First-principles data

At the HSE level, Ta2Nb3Mn (space group R-3m) shows a minimum optical phonon frequency ω_min at the Γ point (imaginary modes negative) of 105.0 cm-1. At the PET-OMAD-S (machine-learned potential) level, La4Al3Cd (space group C2/m, no. 12) shows a Voigt–Reuss–Hill shear modulus of 33.65 GPa, a VRH Young's modulus of 83.65 GPa, a polycrystalline Poisson's ratio ν (Hill average) of 0.243, a longitudinal sound velocity vl (polycrystalline) of 4.059 km s⁻¹, a polycrystalline shear wave velocity of 2.365 km s⁻¹ and a Debye temperature (elastic) of 264.2 K. According to r²SCAN, spinel trinickel tetrasulfide has a mean on-site interatomic force constant (IFC) for Ni of 182 N/m and a mean on-site interatomic force constant (IFC) for S of 166 N/m. At the r²SCAN level, Ti5Rh3 (space group Im-3m, no. 229) shows an electric field gradient Vzz at Rh of -10.3 ×10²¹ V/m² and a Rh-site field-gradient asymmetry parameter of 0.00. At the HSE level, SrZnPuO5 (space group C2/c, no. 15) shows a computed electronic band gap of 2.50 eV. At the MS2 level, Zn3HgSSeTe2 (space group Cm, no. 8) shows a computed electronic band gap of 0.61 eV. At the r²SCAN level, Co2AlGe2 (space group P-3m1, no. 164) shows a density of states at the Fermi level of 0.34 per eV per atom. According to HSE, Be2PN3 (space group Pnma, no. 62) has a κph(300 K) along a from HSE06 Boltzmann transport calculations of 109.75 W m-1 K-1, a κ_lat along the b axis at 300 K from the phonon Boltzmann equation in HSE06 of 81.39 W m-1 K-1, a lattice thermal conductivity along the c axis at 300 K (BTE, HSE06) of 106.53 W m-1 K-1, a phonon MFP at 50% of cumulative κL at 300 K from the HSE06 Boltzmann transport equation of 141.0 nm, an average lattice thermal conductivity without isotope scattering at 300 K from the Boltzmann transport equation using HSE06 of 99.51 W m-1 K-1 and a fraction of the scattering of heat-carrying phonons arising from four-phonon (4ph) processes in an HSE06 Boltzmann transport calculation at 300 K of 2.3 %. According to r²SCAN with HSE06 band edges, nitrogen substituting for oxygen (NO) in delafossite copper(I) gallium oxide (space group R-3m, no. 166) (under the most favorable growth conditions for the defect) has a defect formation energy with EF halfway between the VBM and CBM of 3.01 eV. According to r²SCAN+rVV10, a P6_3/mmc MoTe2(0001)/P6_322 CaTa4O11(11-20) junction has a W_sep of 0.33 J m-2, a minimum interfacial distance of 3.01 Å and an interface dipole (ID) of -1.62 eV. At the r²SCAN level, In2(HPO3)3 (indium(III) phosphite) (space group P6_3/m, no. 176) shows an avg. Bader vol. (In) of 11.6 Å3, an avg. Bader vol. (H) of 11.3 Å3, an avg. Bader vol. (P) of 3.7 Å3 and an avg. Bader vol. (O) of 17.1 Å3. According to r²SCAN, K2Li(NH2)3 (space group P4_2/m, no. 84) has a B/G of 1.77, a longitudinal sound velocity of 4.60 km s⁻¹, a transverse sound velocity of 2.61 km s⁻¹, a mean sound speed of 2.90 km s⁻¹, a Debye characteristic temperature of 384 K and a κph,min of 1.1 W m-1 K-1. According to r²SCAN with spin–orbit coupling, p-type transport in monoclinic distrontium silicate (remark: The holes are so heavy that they may hop rather than move in bands, which the calculation assumes) has a (S²σ/τ)_max at T = 300 K of 8.1 ×10¹⁰ W/(m K² s), a (S²σ/τ)_max at T = 600 K of 11 ×10¹⁰ W/(m K² s) and a (S²σ/τ)_max at T = 900 K of 12 ×10¹⁰ W/(m K² s). At the r²SCAN level, RuZn8 (space group I4/mmm) shows a modulus of rigidity of 38.6 GPa, a modulus of elasticity in tension of 104 GPa, a Poisson's ratio σ of 0.35, a ρ of 8.36 g/cm³, a bulk modulus (K) of 117 GPa and a universal elastic anisotropy (AU) of 1.8. According to r²SCAN, Rb2KAu3Bi2 (space group R-3m) (at 3 GPa) has a mean atomic volume of 30.0 A^3/atom. According to HSE, RbFeInF6 (space group C2) has a largest unsigned sphere-projected magnetic moment among iron sites of 3.51 μ_B. At the r²SCAN level, Sc2CoCu2 (space group I4/mmm, no. 139) shows a modulus of rigidity of 56.4 GPa, a modulus of elasticity in tension of 144 GPa, a Poisson's ratio σ of 0.28, a ρ of 6.05 g/cm³, a bulk modulus (K) of 107 GPa and a universal elastic anisotropy (AU) of 0.24. At the r²SCAN level, Ca4MgTe5 (space group Immm) (remark: doubtful) shows a CBM effective mass of 0.37 m₀. According to r²SCAN with HSE06 band edges, the oxygen vacancy (VO) in Hf7TiO16 (space group P1, no. 1) (1a site at (0.36, 0.12, 0.3)) (remark: further charges may be stable) has a PL FWHM (300 K, hole capture, initial charge +1) of 0.67 eV. At the r²SCAN level, MgB2C2 (space group Pnnm) shows a pressure derivative of the band gap of -33.0 meV/GPa, a computed band gap volume deformation potential of 4.04 eV, a computed aV (lowest direct gap) of 0.39 eV and a bulk modulus (K) of 123 GPa. According to r²SCAN, CaPd(CO3)2 (space group R-3, no. 148) has a phonon cutoff frequency of 1520 cm-1, a frequency of the uppermost LO branch as q → 0 of 1520 cm-1, a DOS-weighted average phonon frequency ωav of 543 cm-1, a θD (from mean phonon frequency) of 1042 K, a largest phonon band gap of 295 cm-1 and a zero-point energy of 101.0 meV atom⁻¹. At the r²SCAN+rVV10 level, C6H9BBr3P (space group P2_1/c, no. 14) shows an energy above the convex hull of 176 meV atom⁻¹, a cohesive energy of the solid of 4.19 eV atom⁻¹ and a ρ of 2.21 g/cm³. At the r²SCAN level, K3TcO5 (space group P3_121, no. 152) shows an avg. Bader vol. (K) of 19.5 Å3, an avg. Bader vol. (Tc) of 9.9 Å3 and an avg. Bader vol. (O) of 17.1 Å3. According to r²SCAN, ZrTiMoPt (space group F-43m, no. 216) has a Fermi-level DOS projected onto Zr 4d orbitals (per eV per Zr atom) of 0.30, a Fermi-level DOS projected onto Ti 3d orbitals (per eV per Ti atom) of 0.54, a Fermi-level DOS projected onto Mo 4d orbitals (per eV per Mo atom) of 0.27 and a Fermi-level DOS projected onto Pt 5d orbitals (per eV per Pt atom) of 0.32. According to r²SCAN+rVV10, Sr2SbCl (space group I41/amd) has an electric field gradient Vzz at Sr of -9.75 ×10²¹ V/m², a Sr-site field-gradient asymmetry parameter of 0.77, an unsigned quadrupole coupling constant (QCC) of Sr of 71.9 MHz, a highest nuclear quadrupole resonance frequency of strontium of 11.4 MHz, an electric field gradient Vzz at Sb of -2.21 ×10²¹ V/m² and a Sb-site field-gradient asymmetry parameter of 0.00. According to r²SCAN, Y2Pt3CuAl4 (space group P-4m2, no. 115) has a first-neighbor distance r(Pt–Al) of 2.45 Å, a first-neighbor distance r(Cu–Al) of 2.46 Å and a first-neighbor distance r(Y–Pt) of 3.19 Å. At the r²SCAN level, CuGaTeS (space group I212121) shows a largest squared electromechanical coupling factor for thickness-shear vibration of 0.1 %, a largest effective e31 of a substrate-clamped film of 0.09 C/m² and a maximum harvesting FOM (e31,f)²/(ε_0ε_r) of 0.07 GPa. According to r²SCAN, CrMnGa (space group I4mm, no. 107) has an intraband plasma frequency of 3.59 eV, a root-mean-square Fermi velocity of 3.56 ×10⁵ m/s, a ρ0λ product of 14.6 ×10⁻¹⁶ Ω m², a lowest Drude plasma frequency of 2.38 eV, a Drude plasma energy (maximum over directions) of 4.07 eV and a ρ0λ along the best axis of 11.6 ×10⁻¹⁶ Ω m². At the r²SCAN+U shifted to the HSE06 gap level, AcBiCr2O6 (space group R3, no. 146) shows a photon energy at which the direct absorption coefficient reaches 1 μm⁻¹ of 3.98 eV, a computed energy difference ΔE (absorption onset minus band gap) of 0.29 eV, a photon energy at which the direct absorption coefficient reaches 10 μm⁻¹ of 4.21 eV, an α at 589 nm (direct transitions only) of 0.00 per μm and an ideal solar cell efficiency for a 0.5 μm thick absorber with direct absorption only of 0.1 %. At the r²SCAN+rVV10 level, Mg2Cd2TeSe3 (space group C2, no. 5) shows a percent expansion of the a axis for 1% volume expansion of 0.33, a per cent change in b-axis length for a unit-cell volume change of 1 per cent of 0.33 and a percent expansion of the c axis for 1% volume expansion of 0.34. At the MACE-MPA-0 (machine-learned potential) level, Ag2CuSiTe4 (space group I-42m, no. 121) shows a compression modulus of 40 GPa. At the r²SCAN level, MnFeGa (space group P4/nmm, no. 129) shows a compression modulus of 121 GPa.